Compound  Symmetry  System  Theory  net magnetization [Bohr magnetons per atom]
Na2MnF6  P-31m  spins ferromagnetic  HSE  0.33